With r2SCAN+U, we obtain for U<sub>4</sub>O<sub>11</sub> in C2/m a maximum local magnetic moment of 0.88 μ_B, a magnetization of 0.00 T and an energetic preference for ferromagnetism over the lowest-lying alternative ordering of -10 meV per magnetic atom.
With rev-vdW-DF2, we obtain for Cs<sub>8</sub>BiTe in P4mm (remark: the magnetic order is undecided) a maximum local magnetic moment of 0.02 μ_B, a magnetization of 0.01 T, an absolute DOS spin polarization at E<sub>F</sub> of 14 % and an energetic preference for ferromagnetism over the lowest-lying alternative ordering of 1.5 meV per magnetic atom.